DFT-r2SCAN run on PtHf₃C (P4/mmm) finished: D_calc = 14.71 g/cm^3, cohesive energy (E_coh) = 7.29 eV atom⁻¹, DOS(EF) = 0.56 per eV per atom
DFT-r2SCAN run on GaInCdTe₄ (I4̄) finished: D_calc = 5.48 g/cm^3, ΔE vs. competing phases = 4 meV per atom, cohesive energy (E_coh) = 2.69 eV atom⁻¹